Computed values

Within r2SCAN+rVV10, Au(001) on Ga2O3(0001) (corundum structure) (remark: this method failed a lab check: a work of adhesion's change between two substrates) is found to have an ideal work of separation of 1.02 J/m^2, an effective work of adhesion min(W_sep, 2γ_metal) of 1.02 J/m^2 and a Young–Dupré contact angle of 105 degrees.

a film of Pnma YF3(101) on C2/c GdNbO4(010) was studied in r2SCAN+rVV10, where its ideal work of separation equals 0.934 J/m^2, its minimum distance across the interface d_min equals 2.22 Å and its interfacial dipole equals -0.0862 eV.